compound & symmetry & functional & result \\
\hline
LuScCu$_2$Si$_2$ & P$\bar{6}$m2 & GGA-PBEsol & unit cell volume (Z = 2) 194.0 Å³ \\
LaIrC & P4$_2$/mmc & r²SCAN & conventional cell volume (Z = 2) 114.7 Å³ \\
ordered Zr$_{0.25}$Ti$_{0.75}$O$_2$ & Cm & CHGNet 0.3.0 (machine-learned potential) & unit cell volume 312.3 Å³; number of atoms in the cell 24 \\
Sc$_3$Te$_4$ & Cmmm & r²SCAN & conventional cell volume (Z = 2) 399.6 Å³ \\